{"compound": "BaNiIO6", "space_group": "P312", "method": "r2SCAN", "net magnetic moment μ [μB per atom]": 0.1}
{"compound": "LaFeB", "space_group": "P4/nmm", "method": "r²SCAN+rVV10", "hyperbolic window width [eV]": 0.00, "mean ε2 over 800–2500 nm (interband only, no Drude term)": 41}